Computed values

MoO3 in P63/m was studied in r2SCAN meta-GGA, where its effective hole mass parallel to the ab plane equals 7.4 m0 and its c-axis hole effective mass equals 17 m0.

cesium hexabromotungstate(V) (CsWBr6) in C2/c was studied in r2SCAN+U+rVV10, where its a-axis hole effective mass equals 3.9 m0, its hole effective mass along [010] equals 4.2 m0 and its hole effective mass perpendicular to the ab plane equals 6.8 m0.

Within r2SCAN+rVV10, cesium sodium thorium bromide (CsNaThBr6) in P-31c is found to have an effective hole mass parallel to the ab plane of 13 m0 and a c-axis hole effective mass of 12 m0.

Within r2SCAN+rVV10, C18H12N4O4 in P-1 is found to have a hole effective mass at 11° from [1−11] of 2.9 m0 and a hole effective mass at 22° from the a axis of 8.6 m0.

cesium cerium sulfide (CsCeS2) in P63/mmc was studied in r2SCAN+rVV10, where its effective hole mass parallel to the ab plane equals 24 m0.

copper gold aluminum oxide (CuAuAl2O4) in P-6m2 was studied in r2SCAN meta-GGA, where its effective hole mass parallel to the ab plane equals 0.58 m0 and its c-axis hole effective mass equals 7.4 m0.

MnSb4Se7 in C2/m was studied in r2SCAN+rVV10, where its hole effective mass along [010] equals 0.58 m0, its hole effective mass at 5 degrees from the direction perpendicular to the ab plane equals 0.73 m0 and its hole effective mass at 5° from the a axis equals 1.2 m0.

NaO6Rb3Se2 in P-3m1 was studied in r2SCAN meta-GGA, where its effective hole mass parallel to the ab plane equals 17 m0 and its c-axis hole effective mass equals 8.7 m0.

lithium magnesium rhenium hydride (LiMg2ReH6) in R-3m was studied in r2SCAN meta-GGA, where its effective hole mass parallel to the ab plane equals 2.0 m0.

sodium cadmium plutonium oxide (Na4Cd3PuO8) in R-3m was studied in r2SCAN meta-GGA, where its effective hole mass parallel to the ab plane equals 5.6 m0.

cesium sodium lithium chloride (CsNa2LiCl4) in Cmcm was studied in r2SCAN+rVV10, where its c-axis hole effective mass equals 1.8 m0, its hole effective mass along [010] equals 4.6 m0 and its a-axis hole effective mass equals 6.2 m0.

Within r2SCAN+rVV10, strontium magnesium chloride (SrMgCl4) in I41/a is found to have an effective hole mass parallel to the ab plane of 3.0 m0 and a c-axis hole effective mass of 41 m0.

Within r2SCAN meta-GGA, terbium vanadate (TbVO4) in I41/amd is found to have an effective hole mass parallel to the ab plane of 3.6 m0 and a c-axis hole effective mass of 6.9 m0.

silicon dioxide (SiO2) in C2/c was studied in r2SCAN meta-GGA, where its hole effective mass along [010] equals 3.2 m0, its hole effective mass at 18° from the a axis equals 3.2 m0 and its hole effective mass at 18 degrees from the direction perpendicular to the ab plane equals 9.4 m0.

Nb3SIBr6 in P3m1 was studied in r2SCAN+rVV10, where its effective hole mass parallel to the ab plane equals 6.5 m0 and its c-axis hole effective mass equals 7.3 m0.

lanthanum tin chloride (La2SnCl2) in P-3m1 was studied in r2SCAN+rVV10, where its effective hole mass parallel to the ab plane equals 0.74 m0 and its c-axis hole effective mass equals 4.7 m0.

Within r2SCAN meta-GGA, sodium superoxide (NaO2) in Pbca is found to have an a-axis hole effective mass of 4.1 m0, a hole effective mass along [010] of 5.6 m0 and a c-axis hole effective mass of 6.0 m0.

Within r2SCAN meta-GGA, barium gallium aluminum oxide (BaGaAlO4) in C2 is found to have a hole effective mass at 17° from the a axis of 1.9 m0, a hole effective mass at 17 degrees from the direction perpendicular to the ab plane of 3.9 m0 and a hole effective mass along [010] of 11 m0.

RbInO in C2/m was studied in r2SCAN+rVV10, where its hole effective mass along [010] equals 0.60 m0, its hole effective mass at 5 degrees from the direction perpendicular to the ab plane equals 0.85 m0 and its hole effective mass at 5° from the a axis equals 2.5 m0.

C8H8Br4 in P21/c was studied in r2SCAN+rVV10, where its hole effective mass at 14° from [101] equals 0.91 m0, its hole effective mass along [010] equals 2.2 m0 and its effective hole mass m_h parallel to [10−1] equals 3.9 m0.

Within r2SCAN+U, zinc molybdenum oxide (Zn2Mo3O8) in P63mc is found to have an effective hole mass parallel to the ab plane of 20 m0 and a c-axis hole effective mass of 6.3 m0.

Within r2SCAN+U, cobalt(II) pyrophosphate (Co2P2O7) in C2/c is found to have a hole effective mass along [010] of 4.8 m0, a hole effective mass at 2° from the normal to the bc plane of 6.8 m0 and an effective mass of holes at 2° to the c-axis of 11 m0.

Within r2SCAN meta-GGA, ZnSb2O4 in P42/mbc is found to have an effective hole mass parallel to the ab plane of 2.4 m0 and a c-axis hole effective mass of 1.6 m0.

Within r2SCAN+U, cesium zinc iron fluoride (Cs2ZnFe3F12) in C2/m is found to have a hole effective mass at 20 degrees from the direction perpendicular to the ab plane of 13 m0 and a hole effective mass along [010] of 37 m0.

Within r2SCAN+rVV10, C26H32N2 in P-1 is found to have an effective mass of holes at 4° to the c-axis of 4.3 m0 and a hole effective mass at 4° from [1−10] of 10 m0.

SiSe in Imma was studied in r2SCAN+rVV10, where its hole effective mass along [010] equals 0.19 m0, its c-axis hole effective mass equals 1.2 m0 and its a-axis hole effective mass equals 2.6 m0.

Within r2SCAN+rVV10, XeNO3F in P21/c is found to have a hole effective mass at 5 degrees from the direction perpendicular to the ab plane of 7.2 m0, a hole effective mass along [010] of 7.3 m0 and a hole effective mass at 5° from the a axis of 38 m0.

Within r2SCAN+U, actinium iron iridium oxide (Ac2FeIrO8) in P-1 is found to have a hole effective mass m_h* at 7° from the b* axis of 2.1 m0, a hole effective mass at 14° from the a axis of 3.5 m0 and a hole effective mass at 14 degrees from the direction perpendicular to the ab plane of 9.1 m0.

Within r2SCAN+rVV10, C13H9AgN4O3 in Cc is found to have a hole effective mass at 2° from the normal to the bc plane of 23 m0, a hole effective mass along [010] of 32 m0 and an effective mass of holes at 2° to the c-axis of 38 m0.

Within r2SCAN+rVV10, rubidium dysprosium uranium sulfide (Rb2Dy2US6) in C2/m is found to have a hole effective mass along [010] of 38 m0.

rubidium holmium bismuth selenide (Rb2HoBiSe4) in P2/m was studied in r2SCAN+rVV10, where its a-axis hole effective mass equals 0.37 m0, its hole effective mass along [010] equals 2.0 m0 and its hole effective mass perpendicular to the ab plane equals 5.2 m0.

C15H12Cl2N2O3 in Cc was studied in r2SCAN+rVV10, where its hole effective mass along [010] equals 9.3 m0, its hole effective mass at 11° from [101] equals 24 m0 and its hole effective mass at 9° from [10−1] equals 43 m0.